[r2SCAN] GaInCu2S4 (I-4): u_rms of S along c at 298 K = 0.094 Å, rms vibrational amplitude of sulfur in a direction perpendicular to c at 298 K = 0.093 Å